Calculated properties

Within DFT (r2SCAN), SnSi6C3Ge4 [Cm, monoclinic] (+1.5% uniaxial strain along [100]) is found to have a DOS near EF (about ±0.4 eV) of 0.164 states/eV per atom.